Computed values

We ran DFT-PBEsol on Cr4MnFeB4 [P4/m] and found that its volume of the unit cell (Z = 1) is 85.94 Å³.

We ran r2SCAN+D3(BJ) on W2Mo3S9Se [Cm] and found that its cell volume V is 545.2 Å³ and its number of formula units Z is 2.